First-principles data

Nb4ZnC2S in P-6m2; DFT (r2SCAN); B<sub>0</sub> 178 GPa
lithium strontium tin nitride LiSrSnN in I4mm; DFT (r2SCAN); magnitude of e²qQ/h at the Sr site 96.6 MHz; highest ν<sub>NQR</sub>(Sr) 16.1 MHz; tin electric field gradient (V<sub>zz</sub>) -16.1 ×10²¹ V/m²; EFG asymmetry parameter η at the Sn site 0.00; nitrogen electric field gradient (V<sub>zz</sub>) 4.82 ×10²¹ V/m²; EFG asymmetry parameter η at the N site 0.00
thallium copper bromide Tl<sub>2</sub>CuBr<sub>4</sub> in P4/mmm; r2SCAN+U+rVV10; thallium electric field gradient (V<sub>zz</sub>) 2.77 ×10²¹ V/m²; EFG asymmetry parameter η at the Tl site 0.85; copper electric field gradient (V<sub>zz</sub>) -5.24 ×10²¹ V/m²; EFG asymmetry parameter η at the Cu site 0.00; magnitude of e²qQ/h at the Cu site 27.9 MHz; highest ν<sub>NQR</sub>(Cu) 13.9 MHz
FePdSi in P4/nmm; DFT (r2SCAN); average QTAIM charge of Fe 0.13 e; average QTAIM charge of Pd -0.39 e; average QTAIM charge of Si 0.26 e
La3Au4Zn4 in Immm; DFT (r2SCAN); atomic volume 22 Å3/atom
Chevrel-phase TmMo<sub>6</sub>S<sub>8</sub>, inner-shell 3d electrons of Mo atoms, reference: molybdenum, in space group 229; DFT (r2SCAN); core-level binding energy referenced to the Fermi level 227.36 eV; core-level shift -0.54 eV; initial-state component of the XPS chemical shift -0.53 eV; final-state relaxation component of ΔBE -0.01 eV
Na2SnBr4 in Cmmm; r2SCAN+rVV10; atomic volume 30 Å3/atom
CaAlSiN<sub>3</sub> in P2<sub>1</sub>; r2SCAN+rVV10; calculated widest DOS gap near the Fermi level E<sub>F</sub> 3.796 eV; calculated HOMO-LUMO energy gap ΔE<sub>HL</sub> 3.796 eV; vs expt.: CaAlSiN3 (orthorhombic, Cmc21): band gap = 4.91 eV
magnesium zinc selenide MgZn<sub>2</sub>Se<sub>3</sub> in Cc, Zn self-interstitial (Zn<sub>i</sub>); hybrid DFT (HSE06) (remark: further charges may be stable); ε(0/2+) − E<sub>v</sub> 2.18 eV; E<sub>c</sub> − ε(0/2+) 0.60 eV
potassium palladium oxide K<sub>3</sub>Pd<sub>2</sub>O<sub>4</sub> in Cmcm; DFT (r2SCAN); electronic DOS at the Fermi energy 0.32 per eV per atom
Y-Pb-Sn compound YPbSn in Cmcm; DFT (r2SCAN); Y 4d PDOS per atom integrated over occupied states 2.1; barycentre of the filled part of the Y 4d band referenced to the Fermi energy -2.00 eV; Pb 6s PDOS per atom integrated over occupied states 1.6; barycentre of the filled part of the Pb 6s band referenced to the Fermi energy -8.42 eV; Pb 6p PDOS per atom integrated over occupied states 2.5; barycentre of the filled part of the Pb 6p band referenced to the Fermi energy -2.41 eV
ZrV6P4 in P-6m2; DFT (r2SCAN); net magnetization 0.2 Bohr magnetons per atom
strontium lanthanum tungsten oxide Sr<sub>2</sub>LaWO<sub>6</sub> in C2/m; r2SCAN+U; hole effective mass at 5° from the c axis 3.9 m0; hole effective mass along [010] 4.2 m0; m<sub>h</sub>* (5° from a*) 31 m0
ScTaCo2 in P4/mmm; DFT (r2SCAN); elastic constant C<sub>11</sub> 248 GPa; elastic constant C<sub>12</sub> 114 GPa; elastic constant C<sub>13</sub> 89.1 GPa; elastic constant C<sub>33</sub> 257 GPa; elastic constant C<sub>44</sub> 83.1 GPa; elastic constant C<sub>66</sub> 86.9 GPa
barium thulium ruthenium oxide Ba<sub>2</sub>TmRuO<sub>6</sub> in Fm-3m; DFT (r2SCAN) (remark: 4f levels left out); energy above hull (E<sub>hull</sub>) 0.0 meV per atom; density 7.47 g/cm³; total mag. moment w/o 4f contribution 0.00 μB per formula unit
Ir-Au-Zn compound Ir<sub>2</sub>AuZn<sub>4</sub> in Cmmm; DFT (r2SCAN) (remark: metallic, and in good metals electrons carry most of the heat); carrier thermal conductivity at 300 K according to the Wiedemann–Franz law 100 W/m·K; K/G 2.60; compressional wave velocity 4.41 km/s; transverse sound velocity 2.22 km/s; mean sound velocity v<sub>m</sub> 2.49 km/s; Debye temperature θ<sub>D</sub> 298 K; minimum lattice thermal conductivity 0.80 W/m·K
Sc-Mg-Au-Al compound ScMg<sub>2</sub>Au<sub>4</sub>Al in R-3m; DFT (r2SCAN); interband imaginary permittivity ε″ at 3 eV 9.3; interband imaginary permittivity ε″ at 5 eV 3.9
La-Cu-Ag compound La<sub>3</sub>CuAg<sub>2</sub> in Cmmm; DFT (r2SCAN); La 5d PDOS per atom integrated over occupied states 2.3; barycentre of the filled part of the La 5d band referenced to the Fermi energy -1.73 eV; La 4f PDOS per atom integrated over occupied states 0.2; barycentre of the filled part of the La 4f band referenced to the Fermi energy -1.41 eV; Cu 3d PDOS per atom integrated over occupied states 9.7; barycentre of the filled part of the Cu 3d band referenced to the Fermi energy -3.05 eV
Mg-Co-Ga compound MgCo<sub>2</sub>Ga in P4/mmm; DFT (r2SCAN); Co 3d PDOS per atom integrated over occupied states 8.0; barycentre of the filled part of the Co 3d band referenced to the Fermi energy -1.70 eV; Ga 4s PDOS per atom integrated over occupied states 1.3; barycentre of the filled part of the Ga 4s band referenced to the Fermi energy -7.02 eV; Ga 4p PDOS per atom integrated over occupied states 2.8; barycentre of the filled part of the Ga 4p band referenced to the Fermi energy -3.41 eV
MgAlON in Pca21; DFT (r2SCAN); phonon cutoff frequency 879 cm⁻¹; highest zone-centre LO frequency 879 cm⁻¹; phonon band center 466 cm⁻¹; Debye characteristic temperature from the first moment of the phonon spectrum 895 K; largest phonon DOS gap 8 cm⁻¹; zero-point energy correction 86.7 meV per atom
CrBO<sub>4</sub> in I-4; DFT (r2SCAN); net magnetization 0.2 Bohr magnetons per atom
Sr-Zn-Ga compound Sr<sub>2</sub>ZnGa<sub>5</sub> in Cmcm; DFT (r2SCAN); volume-normalised absorption cross-section of a small spherical particle in water over 400–700 nm 12 μm²/μm³; volume-normalised absorption cross-section of a small spherical particle in water over 700–1350 nm 4.7 μm²/μm³
cadmium mercury sulfide Cd<sub>3</sub>HgS<sub>4</sub> in Amm2, biaxial ε<sub>∥</sub> = -0.75%, (010) plane; DFT-LDA; calculated minimum direct band gap 0.916 eV
Sr2BiCuO6 in C2/m; DFT (r2SCAN); K/G 3.50; compressional wave velocity 4.73 km/s; transverse sound velocity 2.15 km/s; mean sound velocity v<sub>m</sub> 2.42 km/s; Debye temperature θ<sub>D</sub> 298 K; minimum lattice thermal conductivity 0.86 W/m·K
Co-Pd-Pt compound CoPdPt in C2/m; DFT (r2SCAN); cobalt electric field gradient (V<sub>zz</sub>) 4.97 ×10²¹ V/m²; EFG asymmetry parameter η at the Co site 0.32; magnitude of e²qQ/h at the Co site 50.4 MHz; highest ν<sub>NQR</sub>(Co) 10.7 MHz; palladium electric field gradient (V<sub>zz</sub>) 2.73 ×10²¹ V/m²
orthorhombic BeSiN<sub>2</sub>, antisite Si on the N sublattice (SiN), site 4a: 0.08 0.62 0.37; hybrid DFT (HSE06) (remark: further charges may be stable); ε(2+/3+) − E<sub>v</sub> 1.76 eV; E<sub>c</sub> − ε(2+/3+) 4.74 eV; ε(1+/2+) − E<sub>v</sub> 2.13 eV; E<sub>c</sub> − ε(1+/2+) 4.38 eV; ε(0/1+) − E<sub>v</sub> 2.69 eV; E<sub>c</sub> − ε(0/1+) 3.81 eV
LaPt2Cu3 in Cmmm, (001) surface, ending in half a plane of LaCu2 over Pt2Cu; DFT (r2SCAN); directionally averaged tensile surface stress 1.6 N/m
europium tin fluoride EuSnF<sub>7</sub> in P2<sub>1</sub>; DFT (r2SCAN); net magnetization 0.7 Bohr magnetons per atom
Mn-Pt-Cu compound MnPtCu<sub>4</sub> in C2/m; DFT (r2SCAN); formation energy -0.2 eV/atom
HfZr<sub>2</sub>TiSi<sub>4</sub>O<sub>16</sub> in P-4m2; MACE-MPA-0+D3(BJ) (machine-learned potential); polycrystalline shear wave velocity 4.420 km/s; Debye temperature derived from elastic moduli 665.7 K
MnP-type PtGe in Pnma; PET-OMat-S (machine-learned potential); frequency of the lowest Γ-point optical mode (negative values denote imaginary frequencies) 26.79 cm⁻¹
NiTeSe in P3m1; r2SCAN+rVV10; electronic DOS at the Fermi energy 0.41 per eV per atom